Calculated properties

LiFe2Pd6Ge4 (P6/mmm) by DFT (r2SCAN) => largest atomic magnetic moment 3.45 μ_B, saturation magnetization 0.00 T, absolute value of the spin polarization at EF 0.0 %, energetic preference for ferromagnetism over the lowest-lying alternative ordering -90 meV per magnetic atom